Simulation summary

Calculations on C₄H₁₆N₁₀O₆Se (space group #2) with r²SCAN+rVV10 yield a volume of the unit cell of 654.2 Å³ and a number of formula units Z of 2. With PET-OMat-S (machine-learned potential), we obtain for TaHfC₂ (space group #123) a cell volume V (4 atoms) of 47.19 Å³. With r²SCAN+U, we obtain for Sr₁₅Cu₈PdO₂₄ (space group #5) a conventional cell volume of 1374 Å³, a number of formula units Z of 2 and a volume per atom of 14.31 Å³. Calculations on Mg₂CdZn₂Te₅ (space group #119) with r²SCAN+rVV10 yield a volume of the conventional unit cell of 629.4 Å³ and a number of atoms in the cell of 20.